{"compound": "Bi₄S₄I₃Cl", "space_group": "Pm", "method": "PBE+D3(BJ)", "unit cell volume [Å³]": 345.6, "number of formula units Z": 1}
{"compound": "SnAu₂Y", "space_group": "P6₃/mmc", "method": "DFT-r2SCAN", "cell volume [Å³]": 177.0, "number of atoms in the cell": 8, "volume per atom [Å³]": 22.13}
{"compound": "Mo₂VNb", "space_group": "Fm-3m", "method": "PET-MAD-S 1.6 (machine-learned potential)", "unit cell volume [Å³]": 252.4, "number of formula units Z": 4}
{"compound": "Zn₂CdMg₂S₅", "space_group": "R3m", "method": "PET-OMat-S (machine-learned potential)", "conventional cell volume (hexagonal axes) [Å³]": 675.2, "number of formula units Z": 3}
{"compound": "Ca₄SrBaF₁₂", "space_group": "C2/m", "method": "DFT (LDA)", "cell volume V [Å³]": 503.6, "number of formula units Z": 2}
{"compound": "Pb2Ga2O5", "space_group": "Immm", "method": "SOGGA", "volume of the unit cell [Å³]": 381.5, "number of formula units Z": 2, "volume per atom [Å³]": 21.20}
{"compound": "HgFe₁₃Pr₆", "space_group": "I4/mcm", "method": "DFT-r2SCAN", "unit-cell volume [Å³]": 1565, "number of atoms in the cell": 80, "volume per atom [Å³]": 19.56}
{"compound": "Mo₂RbO₆", "space_group": "Cmmm", "method": "DFT-r2SCAN", "unit-cell volume [Å³]": 261.4, "number of formula units Z": 2}
{"compound": "MoVN₂", "space_group": "P-3m1", "method": "DFT-r2SCAN", "unit-cell volume (4 atoms) [Å³]": 37.26}
{"compound": "PbZn₂Y₂", "space_group": "P4/mbm", "method": "DFT-r2SCAN", "unit cell volume (10 atoms) [Å³]": 232.0, "volume per atom [Å³]": 23.20}
{"compound": "AlPt₂Ir₂As", "space_group": "P4mm", "method": "DFT-PBEsol", "cell volume [Å³]": 92.25, "number of atoms in the cell": 6, "volume per atom [Å³]": 15.37}
{"compound": "CeAgK₂Cl₈", "space_group": "P-1", "method": "r2SCAN+rVV10", "conventional cell volume (12 atoms) [Å³]": 358.7, "volume per atom [Å³]": 29.89}
{"compound": "Ga₄In₂AsP₃Sb₂", "space_group": "C2", "method": "DFT-PBEsol", "conventional cell volume (24 atoms) [Å³]": 597.3, "volume per atom [Å³]": 24.89}
{"compound": "β-tin Si", "space_group": "I41/amd", "method": "DFT-r2SCAN", "volume of the unit cell (4 atoms) [Å³]": 60.84}
{"compound": "SnCoHf", "space_group": "P-62m", "method": "DFT-r2SCAN", "volume of the unit cell (9 atoms) [Å³]": 155.1}
{"compound": "Sn₂PbBaO₆", "space_group": "Amm2", "method": "DFT-PBEsol", "cell volume (Z = 2) [Å³]": 277.4}